Ba2ErRuO6 (Fm-3m) by r²SCAN -> bulk modulus 154 GPa
Zn2TeSe (R3m), interstitial H by HSE06 -> transition level above valence band (+1/-1) 0.96 eV, transition level below conduction band (+1/-1) 0.59 eV